With MACE-MPA-0 (machine-learned potential), we obtain for Pd₅NiGeSi₂ (space group Amm2, #38) a polycrystalline shear modulus in the Voigt-Reuss-Hill approximation of 42.89 GPa, a Young's modulus (Voigt–Reuss–Hill average) of 118.0 GPa, an isotropic Poisson ratio (VRH) of 0.376, a longitudinal wave speed cL in a polycrystal of 4.820 km/s, a shear sound speed (polycrystalline) of 2.150 km/s and a θD^el of 297.5 K.

Calculations on ZrK₂GeS₅ (space group Cmc2₁, #36) with r²SCAN+rVV10 yield an E_above_hull of 34 meV/atom, an atomization energy per atom of 4.34 eV/atom and a ρ of 2.93 g/cc.